Simulation summary

According to DFT (PBEsol), RuAsSe (P21/c) has a unit-cell volume (Z = 4) of 207.5 Å³.
At the HSE06 hybrid DFT level, Ga3TlTe4S4 (P1) shows a unit-cell volume of 342.9 Å³ and a number of formula units Z of 1.
At the r2SCAN+rVV10 level, SnPb3Te4 (P4/mmm) shows a unit-cell volume of 268.7 Å³, a number of formula units Z of 1 and a volume per atom of 33.59 Å³.
At the PET-OMat-S (machine-learned potential) level, Zr2Nb2BiSb (Cmcm) shows a unit-cell volume of 529.4 Å³ and a number of formula units Z of 4.
At the r2SCAN+rVV10 level, BaCsAs (P4/nmm) shows a unit-cell volume (6 atoms) of 265.9 Å³.
At the r2SCAN meta-GGA level, Zr5YN4 (C2/m) shows a unit-cell volume of 302.8 Å³ and a number of atoms in the cell of 20.
At the PET-MAD-S 1.6 (machine-learned potential) level, NaKO6At2 (R3) shows a unit-cell volume (hexagonal axes) of 496.9 Å³, a number of atoms in the cell of 30 and a volume per atom of 16.56 Å³.
According to PET-OMAD-S (machine-learned potential), Ti2CSi (Imm2) has a unit-cell volume (8 atoms) of 95.96 Å³.
According to SevenNet-l3i5+D3(BJ) (machine-learned potential), AlScYN3 (Imm2) has a unit-cell volume of 138.1 Å³ and a number of formula units Z of 2.
At the r2SCAN+U level, MnCo2F6 (Cm) shows a unit-cell volume (Z = 2) of 223.2 Å³ and a volume per atom of 12.40 Å³.
At the PBE+D3 level, xenotime YPO4 (I41/amd) shows a unit-cell volume (24 atoms) of 288.5 Å³.
At the r2SCAN meta-GGA level, tetragonal Ru2Ge3 shows a unit-cell volume of 305.2 Å³ and a number of atoms in the cell of 20.
At the HSEsol level, GaAuRb2Cl6 (Fm-3m) shows a unit-cell volume of 1016 Å³, a number of formula units Z of 4 and a volume per atom of 25.39 Å³.
According to HISS, Au4Cr (I4/m) (remark: not the ground state) has a unit-cell volume of 173.6 Å³, a number of atoms in the cell of 10 and a volume per atom of 17.36 Å³.
According to DFT (PBEsol), Al2Ag2S3O (C2) has a unit-cell volume (16 atoms) of 317.1 Å³ and a volume per atom of 19.82 Å³.
At the DFT (PBE) level, Fe4MoBSi (Cmc21) shows a unit-cell volume (Z = 8) of 621.6 Å³.